Simulation summary

## Cs₂PtCl₄ (cesium tetrachloroplatinate(II)) in P4/mmm, No. 123, mobile electrons
r²SCAN with spin–orbit coupling results
maximum PF/τ at 300 K: 11 ×10¹⁰ W/(m K² s)
maximum PF/τ at 600 K: 20 ×10¹⁰ W/(m K² s)
maximum PF/τ at 900 K: 24 ×10¹⁰ W/(m K² s)